Simulation summary

| crystal | space group | case | functional | remark | result |
|---|---|---|---|---|---|
| RuLaBa₂O₆ | R3̄ | - | r2SCAN+D3(BJ) | not the ground state | calculated largest gap near EF 1.008 eV; calculated energy of the lowest unoccupied state relative to the highest occupied state 1.008 eV |
| PbNiSr₃O₆ | R3̄c | S_O defect, 1 in 24 | r2SCAN+rVV10 | - | calculated largest gap near EF 0.748 eV; calculated energy of the lowest unoccupied state relative to the highest occupied state 0.748 eV |
| FeB₂O₄ | C2/c | - | r2SCAN0 | not the ground state | calculated largest gap near EF 4.369 eV; calculated energy of the lowest unoccupied state relative to the highest occupied state 4.369 eV; largest atomic spin magnetic moment 3.665 Bohr magnetons |
| AlGa₂As₃ | P2₁ | - | DFT (r2SCAN) | - | calculated largest gap near EF 1.464 eV; calculated energy of the lowest unoccupied state relative to the highest occupied state 1.464 eV |